GaHf4C2 (Cmcm)
functional: DFT-r2SCAN
ħω_p (intraband, unscreened): 3.68 eV
lowest bare plasma energy over all polarisations: 2.69 eV
lowest plasmon energy ħω_pl: 19.22 eV
αs (opaque sample): 52 %
visible light transmission (VLT) through a 10 nm film: 33 %
spectral extent of optical hyperbolicity: 0.00 eV

Au6YCa (C2/m)
functional: DFT-r2SCAN
ħω_p (intraband, unscreened): 5.73 eV
lowest bare plasma energy over all polarisations: 5.38 eV
lowest plasmon energy ħω_pl: 11.35 eV
negative of the ratio of the real to the imaginary part of the permittivity at 633 nm: 1.7
αs (opaque sample): 29 %
visible light transmission (VLT) through a 10 nm film: 47 %

Al3Y5C4 (P4/mbm)
functional: DFT-r2SCAN
ħω_p (intraband, unscreened): 2.22 eV
lowest bare plasma energy over all polarisations: 1.92 eV
lowest plasmon energy ħω_pl: 15.54 eV
αs (opaque sample): 60 %
visible light transmission (VLT) through a 10 nm film: 32 %
spectral extent of optical hyperbolicity: 0.00 eV

LaAgAuGe2 (I-4m2)
functional: DFT-r2SCAN
ħω_p (intraband, unscreened): 4.46 eV
lowest plasmon energy ħω_pl: 12.91 eV
αs (opaque sample): 45 %
visible light transmission (VLT) through a 10 nm film: 27 %
spectral extent of optical hyperbolicity: 0.00 eV
average interband contribution to Im(ε) in the 800–2500 nm range: 30

Ga3InSr2 (Fmmm)
functional: DFT-r2SCAN
ħω_p (intraband, unscreened): 3.65 eV
lowest bare plasma energy over all polarisations: 2.81 eV
lowest plasmon energy ħω_pl: 11.35 eV
negative of the ratio of the real to the imaginary part of the permittivity at 633 nm: 0.15
αs (opaque sample): 53 %
visible light transmission (VLT) through a 10 nm film: 40 %

Ga2Ni3La (P6/mmm)
functional: DFT-r2SCAN
ħω_p (intraband, unscreened): 4.90 eV
lowest bare plasma energy over all polarisations: 3.51 eV
lowest plasmon energy ħω_pl: 13.83 eV
negative of the ratio of the real to the imaginary part of the permittivity at 633 nm: 0.29
αs (opaque sample): 41 %
visible light transmission (VLT) through a 10 nm film: 37 %

In2Ag2Mg (P-3m1)
functional: DFT-r2SCAN
ħω_p (intraband, unscreened): 5.74 eV
lowest bare plasma energy over all polarisations: 5.44 eV
lowest plasmon energy ħω_pl: 10.19 eV
negative of the ratio of the real to the imaginary part of the permittivity at 633 nm: 0.02
αs (opaque sample): 35 %
visible light transmission (VLT) through a 10 nm film: 10 %

LaPdHg (P-62m)
functional: DFT-r2SCAN
ħω_p (intraband, unscreened): 3.46 eV
lowest bare plasma energy over all polarisations: 3.02 eV
lowest plasmon energy ħω_pl: 10.46 eV
negative of the ratio of the real to the imaginary part of the permittivity at 633 nm: 0.37
αs (opaque sample): 42 %
visible light transmission (VLT) through a 10 nm film: 36 %

In4Pd2MgY (Amm2)
functional: DFT-r2SCAN
ħω_p (intraband, unscreened): 4.46 eV
lowest bare plasma energy over all polarisations: 3.83 eV
lowest plasmon energy ħω_pl: 12.17 eV
negative of the ratio of the real to the imaginary part of the permittivity at 633 nm: 0.20
αs (opaque sample): 37 %
visible light transmission (VLT) through a 10 nm film: 23 %

Ag4Mg (I4/m)
functional: DFT-r2SCAN
ħω_p (intraband, unscreened): 8.63 eV
lowest bare plasma energy over all polarisations: 8.46 eV
lowest plasmon energy ħω_pl: 7.18 eV
negative of the ratio of the real to the imaginary part of the permittivity at 633 nm: 8.2
αs (opaque sample): 11 %
visible light transmission (VLT) through a 10 nm film: 57 %

GaAuY (Imm2)
functional: DFT-r2SCAN
ħω_p (intraband, unscreened): 3.94 eV
lowest bare plasma energy over all polarisations: 3.71 eV
lowest plasmon energy ħω_pl: 13.05 eV
negative of the ratio of the real to the imaginary part of the permittivity at 633 nm: 0.07
αs (opaque sample): 46 %
visible light transmission (VLT) through a 10 nm film: 31 %